DFT results

CrIn2Se2S2 [Imma], spins alternating (110) planes
functional: DFT (r2SCAN)
a-axis lattice constant: 7.717 Å
unit-cell edge length b: 7.717 Å
c-axis length: 11.11 Å
mass density: 5.061 g/cc
mean distance to the closest neighbouring atom: 2.550 Å

Sr$_3$ZnAl$_3$ [C2/m, no. 12]
functional: DFT (r2SCAN)
⟨q$_{Bader}$⟩(Sr): 1.27 e
⟨q$_{Bader}$⟩(Zn): -1.37 e
⟨q$_{Bader}$⟩(Al): -0.81 e